{"compound": "B₂Co₃Hf (0001) surface", "space_group": "P6/mmm, hexagonal", "system": "top layer half a plane of HfB₂, then 3 Co", "method": "DFT (r2SCAN)", "specific surface energy [J/m^2]": 3.52}
{"compound": "Cr₂FeGaN", "space_group": "P4/mmm, tetragonal", "system": "(001) biaxial strain, ε = -1.2%", "method": "hybrid DFT (HSE06)", "remark": "doubtful: the result may owe much to the strain of another method's geometry", "density of electronic states g(E) within roughly 0.2 eV on either side of the Fermi level [states/eV per atom]": 0.352, "spin polarization around the Fermi energy [%]": -29.75}